Simulation summary

| crystal | space group | case | method | third-order anharmonic force in classically sampled thermal configurations as a percent of the harmonic force | percentage share of four-phonon interactions in the scattering of heat-conducting phonons | Wigner coherence term as a percentage of total κL |
|---|---|---|---|---|---|---|
| triclinic Ca2AgF6 | P-1 | at 300 K | r2SCAN meta-GGA | 22 | 10 | 19 |
| monoclinic Dy2O3 | C2/m | at 300 K | r2SCAN meta-GGA | 15 | 14 | 13 |
| rhombohedral CrSiSe3 | R-3 | at 300 K | r²SCAN+rVV10 | 16 | 4 | 1 |
| high-pressure clinoenstatite (MgSiO3) | - | at 600 K | r2SCAN meta-GGA | 18 | 12 | 16 |
| Ca3PCl3 perovskite | - | at 300 K | r²SCAN+rVV10 | 18 | 25 | 5 |
| Sr2Ga2SiO7 | P21 | at 600 K | r2SCAN meta-GGA | 22 | 21 | 37 |
| triclinic BaAl2SiS6 | P1 | at 600 K | r2SCAN meta-GGA | 23 | 20 | 31 |
| Rb2NaP | P63/mmc | at 300 K | r²SCAN+rVV10 | 23 | 12 | 11 |
| tetragonal AgAlSiO4 | I-4 | at 300 K | r2SCAN meta-GGA | 14 | 12 | 7 |
| tetragonal Mg2CdZnO4 | I-42m | at 600 K | r2SCAN meta-GGA | 29 | 14 | 4 |
| hexagonal Ca3BN3 | P63/m | at 600 K | r2SCAN meta-GGA | 20 | 9 | 11 |
| L12 FePd3 | - | at 600 K | r2SCAN meta-GGA | 26 | 15 | 12 |